DFT results

Compound & Symmetry & Functional & Result \\
\hline
Rb2InP2S7 & C2/m & r2SCAN+rVV10 & volume of the conventional unit cell (Z = 4) 1284 Å³ \\
In2TeS & P4/mbm & GGA-PBEsol & volume of the conventional unit cell 440.6 Å³; number of formula units Z 4; volume per atom 27.54 Å³ \\
KHS & P21/m & r2SCAN meta-GGA & volume of the conventional unit cell 138.8 Å³; number of formula units Z 2 \\
Ga3AlAs2Bi2 & Pmm2 & PET-OMat-S (machine-learned potential) & volume of the conventional unit cell 227.7 Å³; number of formula units Z 1; volume per atom 28.47 Å³ \\